{"compound": "Ba2Pd2Ga", "space_group": "Fdd2", "method": "DFT-r2SCAN", "electrons per atom (filled shells, Ga 4p)": 2.7, "band centre from the Fermi level (filled shells, Ga 4p) [eV]": -1.85}
{"compound": "RuSi", "space_group": "Immm", "method": "DFT-r2SCAN", "mean Bader charge (Ru) [e]": -0.64, "mean Bader charge (Si) [e]": 0.64}
{"compound": "C15H13F2NO4", "space_group": "P-1", "method": "r2SCAN+rVV10", "electron mass (at 4° from a) [m_e]": 2.5, "electron mass (at 10° from the normal to the ac plane) [m_e]": 9.5}
{"compound": "Li3CuNp2S6", "space_group": "C2/m", "method": "DFT-r2SCAN", "electrons per atom (filled shells, Cu 3d)": 9.8, "band centre from the valence band top (filled shells, Cu 3d) [eV]": -1.23, "electrons per atom (filled shells, Np 6d)": 2.3, "electrons per atom (filled shells, Np 5f)": 3.9, "band centre from the valence band top (filled shells, Np 5f) [eV]": -1.26, "electrons per atom (filled shells, S 3p)": 4.7}
{"compound": "RuSbO4", "space_group": "I41md", "method": "r2SCAN and HSE06", "largest longitudinal e [C/m²]": 0.11, "largest longitudinal d [pC/N]": 0.5, "largest shear d [pC/N]": 1.2, "size of hydrostatic d [pC/N]": 0.2, "largest longitudinal g [mV m/N]": 5.1, "largest thickness coupling k2 [%]": 0.0}
{"compound": "NdVO3", "space_group": "P-1", "method": "r2SCAN+U", "elastic constant (C45) [GPa]": -2.2, "elastic constant (C46) [GPa]": -1.8, "elastic constant (C56) [GPa]": 0.7}
{"compound": "KBe2B3O7", "space_group": "C2/c", "system": "CB electrons", "method": "r2SCAN + SOC", "Seebeck coefficient at 600 K (doping 1e+18 per cm³) [μV/K]": -514, "Seebeck coefficient at 600 K (doping 1e+19 per cm³) [μV/K]": -317, "Seebeck coefficient at 600 K (doping 1e+20 per cm³) [μV/K]": -139}
{"compound": "CsRbLi2Se2", "space_group": "P4mm", "method": "G0W0+BSE", "refractive index at 589 nm with excitons": 2.119}